Computed values

* Ti2NiCd5 (No. 139): HSE06 hybrid DFT average DOS within approximately ±0.2 eV of the Fermi level 0.552 states/eV per atom
* CaNiAs2 (No. 119): r2SCAN meta-GGA unscreened intraband plasma energy 4.94 eV, unscreened plasma energy (minimum over polarisation directions) 4.54 eV, energy of the lowest plasmon mode 15.56 eV, total solar absorptance of an opaque surface 48 %, visible transmittance T_vis at a film thickness of 10 nm 34 %, width of the photon-energy range with hyperbolic dispersion 0.00 eV
* InGaI2 (No. 166): r²SCAN+rVV10 in-plane electron effective mass m*ab 0.29 m0, electron mass parallel to the c-axis 0.27 m0
* ScAsSe (No. 62): r2SCAN meta-GGA me*[100] 0.37 m0, me* along b 0.59 m0, electron mass parallel to the c-axis 0.64 m0
* Na3Th(CO3)4 (No. 155): HSE06 hybrid DFT calculated minimum direct band gap 2.06 eV, calculated band gap with SOC 2.04 eV
* ZnSnTeO6 (No. 150): r2SCAN meta-GGA (remark: signs depend on the cell's orientation) piezoelectric charge coefficient d11 1.2 pC/N, piezoelectric charge coefficient d14 -3.1 pC/N
* FeBr2·4H2O (No. 14): r²SCAN+U+rVV10 distance to the convex hull 0.0 meV atom⁻¹, D_calc 2.78 g/cm3
* MgMoN2 (10-12) (P6_3/mmc) covered by FeCo (110) (Pm-3m): r²SCAN+rVV10 shortest nearest-neighbor distance across the interface 1.98 Å, interface dipole 0.536 eV
* non-crystalline ZrO2-Sc2O3 (molar ratio 96.9:3.1): r²SCAN+rVV10 (remark: a learned potential made the glass) mean Born effective charge of oxygen -2.59 e, mean Born effective charge of scandium 3.82 e, mean Born effective charge of zirconium 5.18 e
* EuPd3S4 (No. 223): r2SCAN meta-GGA density of electronic states at εF 0.65 per eV per atom
* RbAgRu2O8 (No. 12): r2SCAN meta-GGA total magnetic moment per atom 0.2 μB per atom
* TaFeGe (No. 62), neutral Ta vacancy (VTa), Ta-rich: r2SCAN meta-GGA unrelaxed formation energy E_f 2.19 eV, change in net magnetic moment 0.1 μB